Calculations on Ba₂La₂Bi₃ (R3̄m) with r2SCAN+rVV10 yield a conventional cell volume (hexagonal axes, 21 atoms) of 949.2 Å³. Calculations on Zr₂RhNiCu₂Al₂ (P4̄m2) with HSE06 yield a conventional cell volume of 119.9 Å³ and a number of atoms in the cell of 8. Calculations on Au5Cu4 (I4/mmm) with EAM (force field) yield a conventional cell volume (18 atoms) of 266.8 Å³. Calculations on Y₂C₂HBr (Cm) with r2SCAN+rVV10 yield a conventional cell volume (12 atoms) of 204.6 Å³. Calculations on CsKAsH (P3m1) with r2SCAN yield a conventional cell volume of 133.9 Å³ and a number of formula units Z of 1. With HSE06+D3, we obtain for Si₂H₂S₃ (Pnma) a conventional cell volume of 536.8 Å³ and a number of atoms in the cell of 28. With r2SCAN+rVV10, we obtain for RbLa₄InTe₄ (C2/m) a conventional cell volume of 4409 Å³ and a number of formula units Z of 12. Calculations on LiSbO₃ (Pnna) with r2SCAN yield a conventional cell volume of 216.6 Å³, a number of formula units Z of 4 and a volume per atom of 10.83 Å³. With PET-OMAD-S (machine-learned potential), we obtain for ordered Ga₀.₅Al₀.₅P (C2/m) a conventional cell volume of 327.8 Å³, a number of atoms in the cell of 16 and a volume per atom of 20.49 Å³. Calculations on Hf₂GeO₆ (Immm) with PBEsol yield a conventional cell volume (Z = 2) of 183.7 Å³. Calculations on rhombohedral BaTiO₃ with PBE yield a conventional cell volume (hexagonal axes) of 205.2 Å³ and a number of formula units Z of 3. Calculations on CsInMo2O8 (P-3m1) with r2SCAN yield a conventional cell volume (Z = 1) of 242.9 Å³ and a volume per atom of 20.25 Å³. With PET-OMAD-S (machine-learned potential), we obtain for LiGaSnSe₄ (C2) a conventional cell volume of 358.9 Å³, a number of atoms in the cell of 14 and a volume per atom of 25.64 Å³. Calculations on SrIrB (P6̄m2) with r2SCAN yield a conventional cell volume (3 atoms) of 55.02 Å³ and a volume per atom of 18.34 Å³. Calculations on TaMoN (P4/nmm) with r2SCAN yield a conventional cell volume of 74.34 Å³, a number of formula units Z of 2 and a volume per atom of 12.39 Å³. With r2SCAN, we obtain for Mg₂GeSiO₆ (R3) a conventional cell volume (hexagonal axes) of 276.7 Å³ and a number of atoms in the cell of 30. Calculations on ordered Sb₂Se₀.₅Te₂.₅ (C2/m) with LDA yield a conventional cell volume (20 atoms) of 600.4 Å³. Calculations on BaNi₂Ge₂O₇ (I4/mmm) with PBEsol (remark: not the ground state) yield a conventional cell volume of 255.6 Å³, a number of formula units Z of 2 and a volume per atom of 10.65 Å³. With rev-vdW-DF2, we obtain for SnCdSSe (Pm) a conventional cell volume (8 atoms) of 193.2 Å³ and a volume per atom of 24.15 Å³. With r2SCAN+rVV10, we obtain for Rb₂AgSbS₄ (P2₁/c) a conventional cell volume (Z = 4) of 907.8 Å³. With PET-MAD-S 1.6 (machine-learned potential), we obtain for Ti₄CN₃ (Cmmm) a conventional cell volume of 155.6 Å³ and a number of formula units Z of 2. With r2SCAN, we obtain for TlInS2 (R-3m) a conventional cell volume (hexagonal axes, 12 atoms) of 291.0 Å³. With HSE06, we obtain for CdZnSi₂As₄ (I4̄) a conventional cell volume of 365.0 Å³ and a number of formula units Z of 2. Calculations on AgHg₂GaTe₄ (I4̄2m) with r2SCAN+rVV10 yield a conventional cell volume of 518.1 Å³, a number of atoms in the cell of 16 and a volume per atom of 32.38 Å³.